Calculated properties

| compound | space group | method | result |
|---|---|---|---|
| Y₂ZnGa | P4/mmm, tetragonal | DFT (r2SCAN) | interband ε2 (0.5 eV) 3.4; interband ε2 (0.75 eV) 2.6; interband ε2 (1 eV) 11; interband ε2 (1.25 eV) 24; interband ε2 (1.5 eV) 31; interband ε2 (2 eV) 25 |
| LaAu₃Si₂ | C2/m, monoclinic | DFT (r2SCAN) | interband ε2 (3 eV) 12; interband ε2 (5 eV) 8.3 |
| tetragonal strontium chromite | - | r2SCAN+U | interband ε2 (0.5 eV) 0.13; interband ε2 (0.75 eV) 2.0; interband ε2 (1 eV) 1.1; interband ε2 (1.25 eV) 0.99; interband ε2 (1.5 eV) 3.8; interband ε2 (2 eV) 1.6 |
| La3BiTe2 | Cmmm | r2SCAN+rVV10 | interband ε2 (0.5 eV) 8.6; interband ε2 (0.75 eV) 2.2; interband ε2 (1 eV) 1.4; interband ε2 (1.25 eV) 1.8; interband ε2 (1.5 eV) 2.5; interband ε2 (2 eV) 5.8 |
| Mg₂VIr₃ | Cmmm, orthorhombic | DFT (r2SCAN) | interband ε2 (0.5 eV) 54; interband ε2 (0.75 eV) 49; interband ε2 (1 eV) 36; interband ε2 (1.25 eV) 32; interband ε2 (1.5 eV) 37; interband ε2 (2 eV) 33 |
| SmRhIn2 | Cmcm | DFT (r2SCAN) | interband ε2 (0.5 eV) 61; interband ε2 (0.75 eV) 35; interband ε2 (1 eV) 23; interband ε2 (1.25 eV) 20; interband ε2 (1.5 eV) 19; interband ε2 (2 eV) 17 |
| ScRuPtAl | Pmmm | DFT (r2SCAN) | interband ε2 (0.5 eV) 36; interband ε2 (0.75 eV) 32; interband ε2 (1 eV) 35; interband ε2 (1.25 eV) 32; interband ε2 (1.5 eV) 27; interband ε2 (2 eV) 25 |
| BaIn₆Sn | P4/mmm, tetragonal | DFT (r2SCAN) | interband ε2 (0.5 eV) 67; interband ε2 (0.75 eV) 32; interband ε2 (1 eV) 29; interband ε2 (1.25 eV) 24; interband ε2 (1.5 eV) 28; interband ε2 (2 eV) 28 |
| CaLaPt₂P₂ | P3̄m1, trigonal | DFT (r2SCAN) | interband ε2 (0.5 eV) 12; interband ε2 (0.75 eV) 20; interband ε2 (1 eV) 28; interband ε2 (1.25 eV) 24; interband ε2 (1.5 eV) 16; interband ε2 (2 eV) 6.8 |
| La₆Pt₅ | C2/m, monoclinic | DFT (r2SCAN) | interband ε2 (3 eV) 6.6; interband ε2 (5 eV) 5.8 |
| Mg₄AuGa | P4/mmm, tetragonal | DFT (r2SCAN) | interband ε2 (3 eV) 12; interband ε2 (5 eV) 2.8 |
| Hf₂NiAl₃ | P6₃/mmc, hexagonal | DFT (r2SCAN) | interband ε2 (3 eV) 15; interband ε2 (5 eV) 9.1 |
| Mg₂Pd₂Pt₄B | I4/mmm, tetragonal | DFT (r2SCAN) | interband ε2 (3 eV) 11; interband ε2 (5 eV) 5.8 |
| Ho₄Ir₇Ge₆ | Im3̄m, cubic | DFT (r2SCAN) | interband ε2 (3 eV) 18; interband ε2 (5 eV) 11 |
| La2ZnAl3 | Fmmm | DFT (r2SCAN) | interband ε2 (0.5 eV) 31; interband ε2 (0.75 eV) 23; interband ε2 (1 eV) 22; interband ε2 (1.25 eV) 25; interband ε2 (1.5 eV) 17; interband ε2 (2 eV) 22 |
| chrome carbide | Pnma, orthorhombic | DFT (r2SCAN) | interband ε2 (0.5 eV) 43; interband ε2 (0.75 eV) 43; interband ε2 (1 eV) 38; interband ε2 (1.25 eV) 39; interband ε2 (1.5 eV) 34; interband ε2 (2 eV) 30 |